DFT results

Compound  Symmetry  Theory  Result
NiAgCu2  P2/m  PET-OMat-S (machine-learned potential)  unit-cell volume 52.10 Å³; number of formula units Z 1
pyrite iridium disulfide  -  PET-MAD-S 1.6 (machine-learned potential)  unit-cell volume (Z = 4) 187.6 Å³; volume per atom 15.63 Å³
potassium tetrafluoroferrate(III)  Pmm2  PBE  unit-cell volume 289.4 Å³; number of formula units Z 3
Cs2NbPb2Sn3  Cmcm  r²SCAN  unit-cell volume (32 atoms) 1434 Å³
NiPd6Zn  P4/mmm  r²SCAN  unit-cell volume 114.2 Å³; number of formula units Z 1
Hf3BPb  Pm-3m  LDA  unit-cell volume 92.13 Å³; number of atoms in the cell 5
Sr2Cu2In  Immm  r²SCAN  unit-cell volume 255.2 Å³; number of formula units Z 2; volume per atom 25.52 Å³
CoSbF5  C2/c  r2SCAN+U  unit-cell volume (Z = 4) 374.9 Å³; volume per atom 13.39 Å³